Simulation summary

* palladium boride (Pd4B) (space group Fdd2, orthorhombic): r2SCAN volume per atom 13.7 A^3/atom
* nickel palladium sulfide (Ni5PdS8) (space group F-43m, cubic): r2SCAN net spin moment 0.04 μB/atom
* PdAg5 intermetallic (space group Immm, orthorhombic): r2SCAN ε′(633 nm) -9.5, imaginary permittivity ε″ at 633 nm 8.5
* strontium tin fluoride (Sr2SnF8) (space group C2/m, monoclinic): r2SCAN + SOC energy separation of the spin-split valence bands 0.00 meV, α (VB spin splitting) 0.00 eV Å, conduction-band spin splitting 0.00 meV, conduction-band spin-splitting constant α 0.00 eV Å